According to DFT (r2SCAN), a neutral missing scandium atom (VSc) in Sc2InAlN4 [P4/mmm, #123] (32-atom simulation cell) has an average displacement of first-nearest-neighbor atoms away from the defect site of 0.088 Å and a greatest distance moved by any host atom of 0.234 Å.